Computed values

KCuZnTe2 (I-4m2) was studied in r²SCAN+rVV10, where its magnetic moment equals 0.00 μB per formula unit.

Tl2SrPu3O12 (No. 12) was studied in r2SCAN, where its magnetic moment equals 0.00 μB per formula unit.